Simulation summary

Hf₃NiC (hafnium nickel carbide) [Cmcm]; BEEF-vdW; formation energy -0.6 eV per atom